cubic Sc2Ni6C (Fm-3m) / DFT-r2SCAN / energy above the convex hull: 7 meV/atom / crystal binding energy relative to isolated atoms: 5.20 eV per atom / D(EF): 0.72 per eV per atom / band value of the electronic specific heat coefficient: 15.30 mJ/(mol K²) / density: 7.17 g cm⁻³
cubic EuPt4In (F-43m) / DFT-r2SCAN / energy above the convex hull: 13 meV/atom / crystal binding energy relative to isolated atoms: 5.33 eV per atom / D(EF): 0.58 per eV per atom / band value of the electronic specific heat coefficient: 8.22 mJ/(mol K²) / density: 15.6 g cm⁻³ / formation energy with SOC: -0.761 eV per atom
tetragonal Mg2Co5SiB2 (P4/mbm) / DFT-r2SCAN / energy above the convex hull: 0.0 meV/atom / crystal binding energy relative to isolated atoms: 4.69 eV per atom / D(EF): 0.22 per eV per atom / band value of the electronic specific heat coefficient: 5.2 mJ/(mol K²) / density: 6.42 g cm⁻³
tetragonal HfNbRh6 (P4/mmm) / DFT-r2SCAN / energy above the convex hull: 0.0 meV/atom / crystal binding energy relative to isolated atoms: 6.37 eV per atom / D(EF): 0.55 per eV per atom / band value of the electronic specific heat coefficient: 10.48 mJ/(mol K²) / density: 12.54 g cm⁻³ / formation energy with SOC: -0.688 eV per atom
monoclinic Y6SbP2S3 (C2/m) / DFT-r2SCAN / energy above the convex hull: 46 meV/atom / crystal binding energy relative to isolated atoms: 5.57 eV per atom / D(EF): 0.30 per eV per atom / band value of the electronic specific heat coefficient: 8.6 mJ/(mol K²) / density: 4.84 g cm⁻³ / formation energy with SOC: -1.999 eV per atom
orthorhombic Hf3SiN (Cmcm) / DFT-r2SCAN / energy above the convex hull: 0.0 meV/atom / crystal binding energy relative to isolated atoms: 6.96 eV per atom / D(EF): 0.40 per eV per atom / band value of the electronic specific heat coefficient: 4.70 mJ/(mol K²) / density: 12.13 g cm⁻³ / formation energy with SOC: -1.249 eV per atom
tetragonal LaPdCuGa2 (P4/nmm) / DFT-r2SCAN / energy above the convex hull: 17 meV/atom / crystal binding energy relative to isolated atoms: 4.19 eV per atom / D(EF): 0.66 per eV per atom / band value of the electronic specific heat coefficient: 7.75 mJ/(mol K²) / density: 7.81 g cm⁻³
tetragonal WRhNi6 (I4/mmm) / PBEsol+DMFT / Sommerfeld coefficient γ: 40.952 mJ/(mol K²)
cubic BaMg3Ir (Pm-3m) / DFT-r2SCAN / energy above the convex hull: 20 meV/atom / crystal binding energy relative to isolated atoms: 3.13 eV per atom / D(EF): 0.55 per eV per atom / band value of the electronic specific heat coefficient: 6.45 mJ/(mol K²) / density: 4.95 g cm⁻³ / formation energy with SOC: -0.258 eV per atom
orthorhombic CrCo (Pmma), (001) face, film 8.6 angstroms in thickness / PBEsol+DMFT / Sommerfeld coefficient γ: 9.424 mJ/(mol K²)
monoclinic Sr2ScMoO6 (P21/c) / r²SCAN+U / S_vib(50 K): 15 J/(mol K) / S_vib(100 K): 58 J/(mol K) / S_vib(200 K): 148 J/(mol K) / S_vib(298 K): 221 J/(mol K) / S_vib(600 K): 375 J/(mol K) / S_vib(1000 K): 498 J/(mol K)
rhombohedral Ta3Mo2 (R-3m) / PBEsol+DMFT / Sommerfeld coefficient γ: 9.195 mJ/(mol K²)
rhombohedral BaNiAlSi2 (R-3m) / PET-MAD, harmonic, at constant volume, on a structure that the potential relaxed and DFT didn't / MLIP harmonic CV(298 K): 112.0 J/(mol K)
trigonal ZnFeIrO6 (P-31c) / r²SCAN+U / heat capacity at 50 K and constant volume: 25.2 J/(mol K) / heat capacity at 100 K and constant volume: 66.6 J/(mol K) / heat capacity at 200 K and constant volume: 134.1 J/(mol K) / heat capacity at 298 K and constant volume: 171.0 J/(mol K) / heat capacity at 600 K and constant volume: 207.9 J/(mol K) / heat capacity at 1000 K and constant volume: 218.7 J/(mol K)
monoclinic BaTeSe (Cc) / r²SCAN+rVV10 / S_vib(50 K): 32.1 J/(mol K) / S_vib(100 K): 70.2 J/(mol K) / S_vib(200 K): 117.6 J/(mol K) / S_vib(298 K): 146.7 J/(mol K) / S_vib(600 K): 198.3 J/(mol K) / S_vib(1000 K): 236.4 J/(mol K)
monoclinic ordered W0.5Mo0.5Si0.5Ge1.5 (Cm), -1% strain applied along the [100] axis / PBEsol+DMFT / Sommerfeld coefficient γ: 0.921 mJ/(mol K²)